According to r2SCAN+rVV10 with HSE06 band edges, LaOCl/MoTeS bilayer has an E<sub>c</sub>(top layer) - E<sub>c</sub>(bottom layer) of 2.59 eV.